Calculated properties

* Cs3Tb2DyS6 in C2/m, Mg on Tb's site: DFT-HSE06 (remark: 4f levels left out) transition level above valence band (+1/-1) 0.74 eV, transition level below conduction band (+1/-1) 2.25 eV
* silicon, Al_{Si}-S_{Si} associate: DFT-HSE06 transition level above valence band (+1/0) 0.91 eV, transition level below conduction band (+1/0) 0.23 eV
* La2MgNiO6 in No. 148, Al_{Mg} defect: r2SCAN with HSE06 band edges (remark: further charges may be stable) transition level above valence band (+1/0) 2.08 eV, transition level below conduction band (+1/0) 0.59 eV
* vanadia in No. 12, Si_{V} defect: DFT-HSE06 transition level above valence band (+2/+1) 1.27 eV, transition level below conduction band (+2/+1) 1.86 eV, transition level above valence band (+1/0) 1.77 eV, transition level below conduction band (+1/0) 1.37 eV, transition level above valence band (0/-1) 1.98 eV, transition level below conduction band (0/-1) 1.16 eV
* 3C-SiC in F-43m, W on Si's site: r2SCAN with HSE06 band edges transition level above valence band (+1/0) 1.88 eV, transition level below conduction band (+1/0) 0.35 eV [lab value: SiC (4H, P63mc): defect level below the conduction band = 1.45 eV (for W, deep donor (+/0), approximate optical photoionization threshold, photo-induced absorption threshold)]
* C-type yttrium(III) oxide, V_{Y}-H_{i} associate: DFT-r2SCAN (remark: the host may rearrange around v_Y–H_i(+2); the host may rearrange around v_Y–H_i(+1)) transition level above valence band (+2/+1) 0.01 eV
* Ba2GeSb4S10 in No. 135, Fe_{Sb} defect, 8h position, fractional coordinates 0.04, 0.84, 0: DFT-HSE06 transition level above valence band (0/-1) 0.64 eV, transition level below conduction band (0/-1) 1.22 eV, transition level above valence band (-1/-3) 1.56 eV, transition level below conduction band (-1/-3) 0.30 eV
* B3 aluminium phosphide, Al_{P} defect: r2SCAN with HSE06 band edges (remark: further charges may be stable) transition level above valence band (+4/+1) 0.44 eV, transition level below conduction band (+4/+1) 1.85 eV
* Cs2I4O11 in P21/c, Sr on Cs's site, site 4e at 0.37 0.25 0.43: r2SCAN with HSE06 band edges transition level above valence band (+1/-1) 2.66 eV, transition level below conduction band (+1/-1) 1.67 eV
* CuScHfS4 in No. 74, Sc_{Hf} defect: DFT-HSE06 transition level above valence band (0/-1) 0.01 eV, transition level below conduction band (0/-1) 0.89 eV
* BaLa2ZnS5 in I4/mcm, Li on Zn's site: DFT-HSE06 transition level above valence band (+1/-1) 0.28 eV, transition level below conduction band (+1/-1) 2.05 eV
* Ag6Mo10O33 in No. 2, Cd_{Ag} defect, crystallographic site 2i, (x, y, z) = (0.49, 0.45, 0.76): DFT-HSE06 (remark: further charges may be stable) transition level above valence band (+1/0) 2.49 eV, transition level below conduction band (+1/0) 0.62 eV